- Hg$_{2}$Pt$_{4}$Gd$_{2}$As$_{3}$ (I4$_{1}$/amd): PBE+U lattice constant a 4.231 Å, lattice constant c 51.80 Å
- AuCu$_{3}$Pd (Cm): r2SCAN meta-GGA lattice constant a 8.277 Å, lattice constant b 3.818 Å, lattice constant c 5.856 Å, density 12.15 g/cm³, mean distance to the nearest neighbour 2.597 Å, β of the conventional cell 133.1 °